First-principles data

At the r²SCAN level, NbYCa$_2$O$_6$ (space group P2$_1$/c) shows a work of adhesion W$_{ad}$ on Al(001) (r2SCAN) of 0.98 J/m² and a wetting ratio W$_{ad}$/2γ with Al(001) (r²SCAN) of 0.46.